Computed values

We ran DFT-r2SCAN on triclinic Zr48IrSi15 (space group P1) and found that its shear modulus G is 56 GPa and its elastic modulus is 146 GPa.

When trigonal Al2GeSe4 (space group P-3m1) is calculated with r2SCAN+D4, the shear modulus G is 19 GPa and the elastic modulus is 48 GPa.

When NbSe2 (P63/mmc) is measured, the bulk modulus is 41 GPa. When NbSe2 (hexagonal, high-temperature form) is measured, the density is 6.46 g/cm³. We ran r2SCAN+rVV10 on 3R-NbSe2 and found that its shear modulus G is 26.6 GPa, its elastic modulus is 66.7 GPa, its transverse contraction ratio is 0.25, its theoretical density is 6.17 g/cm^3, its bulk modulus (K) is 36.2 GPa and its universal elastic anisotropy (AU) is 3.4.

When monoclinic Rb2Sb2OF10 (space group P21/c) is calculated with DFT-r2SCAN, the shear modulus G is 8.3 GPa, the elastic modulus is 21.1 GPa, the transverse contraction ratio is 0.27, the theoretical density is 4.09 g/cm^3, the bulk modulus (K) is 15.0 GPa and the universal elastic anisotropy (AU) is 1.2.